Formula; Space group; System; Method; Remark; Magnetic moment per atom [μ_B/atom]
Cs2Sr2BiAs; P4mm; -; r²SCAN+rVV10; -; 0.00
MnCl3; Cc, #9; -; r²SCAN+U; -; 1.00
V2O3; Ibca; -; r²SCAN; -; 0.80
Pr3CBr5; P-1, #2; -; r²SCAN+rVV10; 4f moments left out; 0.00
Mn2Ga2O7; Fd-3m; -; r²SCAN; -; 0.55
MoO3·H2O; Cmc21, #36; -; r²SCAN+D4; -; 0.00
YbB2; P6/mmm; -; r²SCAN; the magnetic order is undecided; 0.00
Rb3Mn2OsH9; R-3m, #166; -; HSE06+D3; -; 0.00
NbOBr2; P2, #3; -; r²SCAN+D4; -; 0.00
KCaH3; Pnma, #62; -; r²SCAN; -; 0.00
TaPt2Zn; I4/mmm, #139; -; r²SCAN; -; 0.18
Cs2AgScI6; Fm-3m; -; r²SCAN+rVV10; -; 0.00
WS4; Pmmm, #47; -; r²SCAN+rVV10; -; 0.00
YW2B2; C2/c, #15; -; PBE; -; 0.00
K2NaInF6; Fm-3m; -; r²SCAN+rVV10; -; 0.00
KCuS; Pnma, #62; -; r²SCAN+rVV10; -; 0.00
BaTaVO6; Pc, #7; -; r²SCAN; -; 0.00
Rb3PdH5; P4/mbm; -; r²SCAN; -; 0.00
Cs2RbInCl6; R-3; -; r²SCAN+rVV10; -; 0.00
Na4HgCd2Zn; P-4m2; -; r²SCAN; -; 0.00
W2MoReSeS7; -; 2D sheet; r²SCAN; -; 0.08
Lu3O3(BO3); P-1, #2; -; PBE; -; 0.00
Cs2Be2O(P2O7); C2/m, #12; -; r²SCAN+rVV10; -; 0.00
YZn2; Imma; -; r²SCAN; -; 0.00